- orthorhombic FeNi2S3 [Imm2]: r²SCAN total moment μ_tot 2.0 μB per formula unit
- orthorhombic BeCd3S4 [Pmn2_1]: HSE total moment μ_tot 0.00 μB per formula unit
- monoclinic CuF3 (copper(III) fluoride) [C2/m]: mTASK (remark: other calculations of this phase find no net moment) total moment μ_tot 2.0 μB per formula unit
- orthorhombic Zr18CsSe4S12 [Cmm2]: r²SCAN total moment μ_tot 0.00 μB per formula unit
- NaSrLaF6 [P3]: r²SCAN total moment μ_tot 0.00 μB per formula unit
- trigonal TiSi2C2Sn [P3m1]: GGA-PBEsol (remark: another spin order may be lower) total moment μ_tot 0.62 μB per formula unit
- monoclinic Al2MgTeSe3 [Cm]: r2SCAN+rVV10 total moment μ_tot 0.00 μB per formula unit
- tetragonal Ni2Pt4CoMnFe4 [P4mm]: HSE12s (remark: another spin order may be lower) total moment μ_tot 23.01 μB per formula unit
- Pt2SnSb [Pmmn]: r²SCAN total moment μ_tot 0.00 μB per formula unit
- SrGeTeO6 [P312]: r²SCAN total moment μ_tot 0.00 μB per formula unit
- orthorhombic Ni3CoFe2B6 [Amm2]: GGA-PBEsol (remark: another spin order may be lower) total moment μ_tot 2.23 μB per formula unit
- monoclinic IrNiBa2O6 [C2/m]: GGA-PBE total moment μ_tot 0.00 μB per formula unit